Calculated properties

InCaNaF6 (P3) | LDA | unit cell volume (9 atoms) 98.71 Å³
SnIr2SrSb (P4/nmm) | r²SCAN | unit cell volume 219.3 Å³ | number of atoms in the cell 10
TiZrP2Cl2 (Pm) | rVV10 | unit cell volume 135.4 Å³ | number of formula units Z 1
arsenic sulfoiodide (Pnma) | PET-OMat-S+D3(BJ) (machine-learned potential) | volume of the conventional unit cell 320.2 Å³ | number of formula units Z 4
BaFrSb (P4/nmm) | r²SCAN+rVV10 | volume of the conventional unit cell (6 atoms) 313.7 Å³ | volume per atom 52.28 Å³
Sn2Pd2Se5S (Cm) | r²SCAN+rVV10 | cell volume V 519.7 Å³ | number of formula units Z 2
V4Ni2O9 (P-3c1) | r²SCAN+rVV10 | volume of the unit cell (Z = 2) 288.0 Å³
cadmium selenate (Cmcm) | r²SCAN | cell volume 343.7 Å³ | number of formula units Z 4
GaAgGeO4 (I-4) | TPSS | conventional cell volume 210.7 Å³ | number of atoms in the cell 14
Zn5Nb (Cmmm) | r²SCAN | volume of the conventional unit cell (Z = 2) 175.9 Å³
scheelite-type calcium molybdate (I41/a) | LDA | unit cell volume 291.2 Å³ | number of atoms in the cell 24
Y2CN2O2 (P-3m1) | r²SCAN+rVV10 | conventional cell volume 96.58 Å³ | number of formula units Z 1